DFT results

compound  method  phonon thermal conductivity κph in the direction where it is highest, from the Boltzmann equation with r2SCAN at 300 K [W m-1 K-1]
R-Nb2O5  r²SCAN  10.66